DFT results

According to DFT-r2SCAN, Cr2NiPt5 [Pbam] has a principal EFG component Vzz at the Cr site of 0.76 ×10²¹ V/m², a ηQ(Cr) of 0.13, a Cr quadrupolar coupling constant CQ (absolute value) of 2.74 MHz, a frequency of the uppermost Cr NQR line of 1.38 MHz and a principal EFG component Vzz at the Ni site of 2.79 ×10²¹ V/m².
At the r2SCAN+rVV10 level, cubic CO2 [Pa-3, cubic] shows a mass density of 1.82 g/cc, an energy above the convex hull of competing phases of -215 meV/atom and an E_coh of 5.83 eV atom⁻¹. Experiment gives it a density of 1.56 g/cm³ (cubic, 194 K).
According to DFT-HSE06, the gallium–tin complex (Ga_{Zn}–Sn_{Zn}) in ZnO has a (3+/+) charge transition level above the VBM of 2.02 eV and a (3+/+) charge transition level below the CBM of 0.51 eV.
According to DFT-HSE06, trigonal Ti3SbGa2N2 [P3m1, trigonal] has a density of states N(E) averaged over approximately EF ± 0.2 eV of 0.317 states/eV per atom.
At the DFT-HSE06 level, monoclinic CoSrF5 [P21/c, monoclinic] shows a theoretical minimum direct band gap of 4.12 eV and a theoretical SOC-corrected band gap of 4.11 eV.
According to r2SCAN and r2SCAN+rVV10, orthorhombic In2SrSe4 [Cccm, orthorhombic] has a total (electronic + ionic) dielectric constant of 10.8.
According to HSE06 with spin–orbit coupling, n-type carriers in hexagonal Ba3Sb2P [P-62m, hexagonal] has a largest ratio of power factor to scattering time at 300 K of 16 ×10¹⁰ W/(m K² s), a largest ratio of power factor to scattering time at 600 K of 43 ×10¹⁰ W/(m K² s) and a largest ratio of power factor to scattering time at 900 K of 65 ×10¹⁰ W/(m K² s).
At the rVV10 level, an atomically thin sheet of monoclinic NbZr2Te6 [C2/m, monoclinic] (2 layers thick) shows a cleaving energy of 0.43 J m-2.
According to r2SCAN+rVV10, Fm-3m Al (110) grown on Cmc21 Ca3Ti2O7 (100), fit 3 (remark: this method failed a lab check: work of separation) has a work of separation W_sep of 1.58 J m-2.
At the DFT-r2SCAN level, monoclinic Pd2Ni2TiHf2As4 [Pm, monoclinic] shows a number of electrons in occupied 4d states per Pd atom of 9.2, a palladium 4d band centre (filled states only, Fermi level at zero) of -3.79 eV, a number of electrons in occupied 4s states per As atom of 1.6, an arsenic 4s band centre (filled states only, Fermi level at zero) of -12.18 eV, a number of electrons in occupied 4p states per As atom of 3.8 and an arsenic 4p band centre (filled states only, Fermi level at zero) of -4.37 eV.
At the DFT-r2SCAN level, Ni4Cu5 [I4/mmm] shows a Ni local moment of 0.46 μB.
At the DFT-r2SCAN level, rhombohedral Hf7Ca2O16 [R-3, rhombohedral] (evaluated at temperature T = 300 K) shows a median mean free path (MFP) of heat-conducting phonons of 39 nm, a κ-weighted median phonon speed of 3.2 km s⁻¹ and a median heat-carrier lifetime of 9.9 ps.
According to DFT-r2SCAN, tetragonal GaLaCa2O [P4/mmm, tetragonal] has a colour parameter L* of 73, a CIELAB red-green coordinate a* of 0.00, a CIE 1976 b* coordinate of 0.00 and a CIELAB chroma C* of 1.
According to r2SCAN+rVV10, amorphous Bi0.35Al0.19Te0.46Ox (remark: a learned potential made the glass) has a Cahill minimum lattice thermal conductivity at 300 K of 0.55 W/(m·K), a κ_min (Cahill-Pohl, high-T limit) of 0.57 W/(m·K), a P-wave velocity VP of 3.06 km s⁻¹ and a vT of 1.73 km s⁻¹.
At the G₀W₀@r2SCAN (with r2SCAN's spin-orbit coupling added) level, CsRb2AuPb2Sn2 [Pmmn] shows a theoretical Eg^dir (G0W0+SOC) of 1.25 eV and a theoretical minimum direct gap minus fundamental gap from G0W0 with spin-orbit coupling of 0.10 eV.
According to r2SCAN shifted to the HSE06 gap, melilite-type Be2Nd2SiO7 (remark: 4f levels left out) has a lowest photon energy with direct absorption coefficient α_dir ≥ 1 μm⁻¹ of 6.87 eV, a theoretical absorption onset relative to the band gap of 0.17 eV, a lowest photon energy with direct absorption coefficient α_dir ≥ 10 μm⁻¹ of 7.29 eV, a coefficient of direct absorption for 589 nm light of 0.00 per μm and a photovoltaic efficiency limit of a 0.5 μm film from direct optical transitions of 0.0 %.
According to r2SCAN+rVV10, tetragonal In2CdPo4 [I-4, tetragonal] has an average Bader charge of Cd of 0.44 e, an average Bader charge of In of 0.63 e and an average Bader charge of Po of -0.42 e.
According to r2SCAN+rVV10, Fm-3m BaO (100) grown on P43212 ZnP2 (001) has a work of separation W_sep of 0.60 J m-2, a minimum atom–atom distance between film and substrate of 1.90 angstrom and an interfacial dipole energy of -1.82 eV.
According to DFT-r2SCAN, an atomically thin sheet of ordered As2S1.5Te1.5 (strained +1.5% along both in-plane axes) (remark: doubtful) has an E_vac − E_CBM of 5.14 eV.
At the DFT-r2SCAN level, monoclinic ZnPt2Ca2 [C2/c, monoclinic] shows a spectral reflectance R(λ) at 450 nm of 44 %, a spectral reflectance R(λ) at 550 nm of 47 %, a spectral reflectance R(λ) at 633 nm of 49 % and a spectral reflectance R(λ) at 650 nm of 49 %.
At the r2SCAN+rVV10 level, trigonal Sn2Bi2Te5 [P-3m1, trigonal] shows a mean on-site interatomic force constant (IFC) for Bi of 66 N/m, a mean on-site interatomic force constant (IFC) for Sn of 72 N/m and a mean on-site interatomic force constant (IFC) for Te of 68 N/m.
At the r2SCAN+rVV10 level, the neutral sulfur vacancy in monoclinic In5P3S3 [Cm, monoclinic] shows a change in total supercell magnetisation on introducing a vacancy of 0.00 μB.
At the r2SCAN with HSE06 band edges level, Sr vacancy in SrBi6O4(PO4)4 [P-1] (in the growth that favours it most) shows a formation energy (charge +2, Fermi level at VBM) of 2.68 eV, a formation energy (charge +1, Fermi level at VBM) of 3.16 eV, a formation energy (charge 0, Fermi level at VBM) of 3.68 eV, a formation energy (charge -1, Fermi level at VBM) of 4.16 eV and a formation energy (charge -2, Fermi level at VBM) of 5.20 eV.
According to DFT-PBEsol, hexagonal Mn3Ge [P63/mmc, hexagonal] (remark: without LO-TO splitting) has a highest phonon wavenumber at q = 0 (without LO–TO splitting) of 312 cm^-1.